DFT results

According to r²SCAN+rVV10, amorphous Si oxynitride with 38% N (remark: a learned potential made the glass; the cells have voids) has an isochoric specific heat capacity from harmonic phonons at 100 K of 0.209 kJ/(kg K), an isochoric specific heat capacity from harmonic phonons at 150 K of 0.362 kJ/(kg K), an isochoric specific heat capacity from harmonic phonons at 200 K of 0.497 kJ/(kg K), an isochoric specific heat capacity from harmonic phonons at 250 K of 0.613 kJ/(kg K), an isochoric specific heat capacity from harmonic phonons at 300 K of 0.712 kJ/(kg K) and an isochoric specific heat capacity from harmonic phonons at 400 K of 0.863 kJ/(kg K). According to MACE-MPA-0 (machine-learned potential), Al4N3P (space group P3m1) has a wavenumber of the lowest-lying optical phonon at the Brillouin zone centre (negative if imaginary) of 106.4 cm-1. At the r²SCAN+U level, YCrO3 (space group C2/c) shows a formation energy of -3.17 eV/atom. At the r²SCAN+rVV10 level, Ba2InGaN (space group P21/m) shows a density of electronic states at ε_F of 0.39 per eV per atom. At the MACE-MPA-0+D3(BJ) (machine-learned potential) level, MgCu2I4 (space group I-42m) shows an elastic stiffness constant C44 of 11.94 GPa, a VRH Poisson's ratio of 0.329, a longitudinal sound speed in the polycrystalline material of 2.579 km s⁻¹, a transverse acoustic velocity v_T in polycrystalline form of 1.301 km s⁻¹ and an elastic-constant Debye temperature T_D of 138.0 K. According to r2SCAN, AgAu4Zn2Al (space group R-3m) has an average Bader volume per Ag atom of 15.7 Å³, an average Bader volume per Au atom of 21.2 Å³, an average Bader volume per Zn atom of 11.7 Å³ and an average Bader volume per Al atom of 6.2 Å³. According to r2SCAN, Au5Sn2Ge2 (space group C2/m) has an ε_2^inter(0.5 eV) of 69, an ε_2^inter(0.75 eV) of 61, an ε_2^inter(1 eV) of 51, an ε_2^inter(1.25 eV) of 43, an ε_2^inter(1.5 eV) of 39 and an ε_2^inter(2 eV) of 24. According to TASK, CdAl4Sb4Se (space group R3m) (-1.2% uniaxial strain along [11-20]) has a directional harmonic mean hole mass ⟨1/m_h*⟩⁻¹ of 0.276 m_0. At the r2SCAN level, NbIrAl2 (space group P4/mmm) shows an optical reflectivity R at 450 nm of 51 %, an optical reflectivity R at 550 nm of 50 %, an optical reflectivity R at 633 nm of 53 % and an optical reflectivity R at 650 nm of 53 %. According to HSE06, rubidium hexafluoroarsenate (space group R-3m) has a calculated band gap of 8.18 eV. According to r2SCAN, NiTi3Te6 (space group R-3) has a density of electronic states at ε_F of 0.44 per eV per atom. According to r²SCAN+U, K2V(CO3)(PO4) (space group P21/m) has a distance to the convex hull of 28 meV per atom and a theoretical density of 2.62 g/cm^3. At the r2SCAN level, ZrNb2Ga (space group Cmcm) shows a Zr 4d PDOS at E_F (states/eV/Zr atom) of 1.07, a Nb 4d PDOS at E_F (states/eV/Nb atom) of 0.85, a Ga 4s PDOS at E_F (states/eV/Ga atom) of 0.030 and a Ga 4p PDOS at E_F (states/eV/Ga atom) of 0.32. At the r2SCAN level, Hf5Al2C3 (space group R-3m) shows an average Bader volume per Hf atom of 13.5 Å³, an average Bader volume per Al atom of 24.3 Å³ and an average Bader volume per C atom of 13.8 Å³. At the r2SCAN level, BaCaMg2 (space group P4/mmm) shows an absolute value of the nuclear quadrupole coupling constant of calcium of 1.01 MHz, a highest zero-field quadrupole resonance frequency of the Ca nuclei of 0.216 MHz, a V_zz(Mg) of -0.09 ×10²¹ V/m², an EFG asymmetry parameter η at the Mg site of 0.00, an absolute value of the nuclear quadrupole coupling constant of magnesium of 0.454 MHz and a highest zero-field quadrupole resonance frequency of the Mg nuclei of 0.136 MHz. According to r²SCAN+rVV10, Fr2AgBr4 (space group I4/mmm) has an average Bader volume per Fr atom of 43.1 Å³, an average Bader volume per Ag atom of 17.2 Å³ and an average Bader volume per Br atom of 37.3 Å³. At the r2SCAN level, Y4Ga2O9 (space group P21/c) shows a calculated direct band gap of 4.28 eV. At the r2SCAN level, Hf2Zr (space group I4/mmm) shows a hyperbolic bandwidth of 0.00 eV and an interband ε_2 averaged over 800–2500 nm of 27. At the PBEsol level, BiFeB2O6 (space group R-3) (remark: not the ground state) shows a wavenumber of the lowest-lying optical phonon at the Brillouin zone centre (negative if imaginary) of 112.5 cm-1. At the r2SCAN level, NbMoGaC (space group P-3m1) (remark: metallic, and in good metals electrons carry most of the heat) shows a carrier thermal conductivity LσT at 300 K calculated with PBEsol of 25 W m⁻¹ K⁻¹, a Pugh's ratio B/G of 1.87, a v_l of 6.43 km s⁻¹, a transverse acoustic velocity of 3.59 km s⁻¹, a mean sound velocity v_m of 4.00 km s⁻¹, a characteristic Debye temperature Θ of 496 K and a lower limit of lattice thermal conductivity of 1.3 W m⁻¹ K⁻¹. At the r2SCAN level, Cu2Au3 (space group I4/mmm) shows a Cu 3d PDOS at E_F (states/eV/Cu atom) of 0.099 and an Au 5d PDOS at E_F (states/eV/Au atom) of 0.092. According to HSE06, Tl2UPu2S6 (space group C2/m) has a calculated direct band gap of 2.06 eV. According to r²SCAN+rVV10, C6H16I2N2Pd (space group C2/c) has a V_zz(N) of -5.21 ×10²¹ V/m², an EFG asymmetry parameter η at the N site of 0.08, an absolute value of the nuclear quadrupole coupling constant of nitrogen of 2.57 MHz, a highest zero-field quadrupole resonance frequency of the N nuclei of 1.98 MHz, a V_zz(I) of 57.9 ×10²¹ V/m² and an EFG asymmetry parameter η at the I site of 0.20. At the r2SCAN level, AgPS2 (space group R-3) shows an electron DOS mass m_de of 6.8 m_0, an effective density of states for electrons at T = 300 K of 4.5e+20 cm^-3, an energy difference between the first and second conduction bands of 0.15 eV, a hole effective mass of 1.9 m_0, an effective hole mass for density of states calculations of 6.0 m_0 and an effective valence band density of states (300 K) of 3.7e+20 cm^-3.